DFT results

Within r2SCAN+rVV10, As1 S5 Sc3 Y3 [Cm] is found to have a unit-cell volume (24 atoms) of 475.2 Å³. H1 Hf1 Mn1 Si1 [P4/nmm] was studied in r²SCAN, where its unit-cell volume (Z = 2) equals 94.48 Å³. Sr3ZrTi2O9 [P-3m1] was studied in PET-OMAD-S (machine-learned potential), where its unit-cell volume (15 atoms) equals 187.5 Å³. Ti2RhAl3 [P3m1] was studied in GGA-PBEsol, where its unit-cell volume equals 93.87 Å³, its number of atoms in the cell equals 6 and its volume per atom equals 15.64 Å³. Within r²SCAN, Pt2CuGa [I4/mmm] is found to have a unit-cell volume of 111.4 Å³ and a number of formula units Z of 2. Within r²SCAN, Ga3 Ge1 Pd4 [R3] is found to have a unit-cell volume (hexagonal axes) of 357.8 Å³ and a number of formula units Z of 3. Al1 Ga1 Y1 Zn2 [P4/nmm] was studied in r²SCAN, where its unit-cell volume (Z = 2) equals 179.9 Å³. Ge1 Si5 [C2/m] was studied in GFN1-xTB (tight binding), where its unit-cell volume (Z = 4) equals 536.7 Å³ and its volume per atom equals 22.36 Å³. Mn1 Pt9 Ti2 [P4/mmm] was studied in r²SCAN, where its unit-cell volume equals 180.4 Å³ and its number of atoms in the cell equals 12. Within GGA-PBEsol, B2 TiRu [Pm-3m] is found to have a unit-cell volume (Z = 1) of 28.24 Å³ and a volume per atom of 14.12 Å³. Dy1 In1 Pd1 [P-62m] was studied in r²SCAN, where its unit-cell volume (Z = 3) equals 194.0 Å³. Within GFN1-xTB (tight binding), GeSi11 [Pmm2] is found to have a unit-cell volume (Z = 1) of 266.0 Å³.